First-principles data

Crystal  Space group  Functional  Result
Ti3GaC  Cmcm, #63  HSE06  cell volume V 278.1 Å³; number of formula units Z 4
SrCdH4F8  F222, #22  PBEsol  cell volume (Z = 4) 631.9 Å³; volume per atom 11.28 Å³
PtPd  Pm-3m, #221  PBEsol  unit cell volume (Z = 1) 29.76 Å³
TaAuAg  P4/nmm, #129  r2SCAN-L  unit-cell volume 106.7 Å³; number of formula units Z 2; volume per atom 17.78 Å³
YGe2  Cmmm  r2SCAN  cell volume (12 atoms) 257.9 Å³
KMgHBr2  Pmmm, #47  PBEsol  cell volume 113.9 Å³; number of atoms in the cell 5
Sr2SnRuO6  I4/m  PBEsol  cell volume V 252.8 Å³; number of atoms in the cell 20
NbW5  Cmmm, #65  PBEsol  volume of the conventional unit cell 191.3 Å³; number of formula units Z 2